Simulation summary

Task: estimate the MS0 result for PuCl₃ [P6₃/m].
Answer: magnetic moment 5.0 μB per formula unit

Q: What does HSE06 give for pseudobrookite TiGa₂O₅?
A: The magnetic moment is 0.00 μB/formula unit.

Task: estimate the r²SCAN result for Ir₅Rh₃ [P4/mmm].
Answer: magnetic moment 0.00 μB/formula unit

Task: estimate the r²SCAN result for LuSi [Cmcm].
Answer: magnetic moment 0.00 μB/formula unit

Task: estimate the r²SCAN result for AlFeN [P4/nmm] (remark: the magnetic order is undecided).
Answer: net moment 2.86 μB per formula unit

Task: estimate the r²SCAN+rVV10 result for AlNaTe₂ [I4/mcm].
Answer: total spin moment 0.00 μB per formula unit

Q: What does GGA-PBEsol give for MnZr₃O [Pm3̄m] (remark: another spin order may be lower)?
A: The total magnetic moment is 2.62 μB per formula unit.

Q: What does r²SCAN give for TlFeSe₂O₈ [P3̄]?
A: The magnetic moment is 0.00 μB/formula unit.

Task: estimate the r²SCAN result for NiMgSi₂ [C222₁].
Answer: magnetic moment 0.00 μB/formula unit

Task: estimate the r²SCAN result for tetragonal FeSi₂ (remark: the magnetic order is undecided).
Answer: net magnetic moment per formula unit 0.15 μB

Q: What does r²SCAN give for Ga₄Gd [Imma]?
A: The net moment per formula unit is 0.00 μB.

Q: What does r²SCAN+U give for CuTb₂O₄ [Cmce] (remark: 4f moments left out)?
A: The magnetic moment is 0.00 μB per formula unit.

Task: estimate the r²SCAN result for Ti9C6Bi2 [Cm] (remark: the magnetic order is undecided).
Answer: net moment 0.93 μB per formula unit

Task: estimate the r²SCAN result for CuNiMn₂Sb₂ [F4̄3m].
Answer: net magnetic moment 9.0 μB per formula unit

Task: estimate the r²SCAN+rVV10 result for chalcopyrite MgGeAs₂.
Answer: magnetic moment 0.00 μB per formula unit

Q: What does r²SCAN+U give for MnCrF5 [C2/c] (remark: the magnetic order is undecided)?
A: The net moment per formula unit is 8.00 μB.

Task: estimate the r²SCAN result for CuMnZr₈ [P3̄m1].
Answer: total magnetic moment per formula unit 0.00 μB

Q: What does r²SCAN give for Al₃InN₄ [Pna2₁]?
A: The magnetic moment per formula unit is 0.00 μB.

Task: estimate the HSE06 result for In₂HgO₄ [Fd3̄m].
Answer: magnetic moment per formula unit 0.00 μB

Task: estimate the HSE06 result for Fe₄Li₂O₇ [P2₁].
Answer: magnetic moment per formula unit 0.00 μB

Q: What does r²SCAN give for Hf₃B₂ [P4/mbm]?
A: The magnetic moment is 0.47 μB per formula unit.

Q: What does GGA-PBEsol give for Ta5Fe4Co [P4/mmm] (remark: another spin order may be lower)?
A: The magnetic moment is 5.14 μB/formula unit.

Task: estimate the r²SCAN+U result for SrCuZn(PO4)2 [P-1].
Answer: net moment per formula unit 0.00 μB

Task: estimate the vdW-DF3-opt2 result for GdAlO3 perovskite [Pnma] (remark: in its own antiferromagnetic order).
Answer: net moment 0.00 μB/formula unit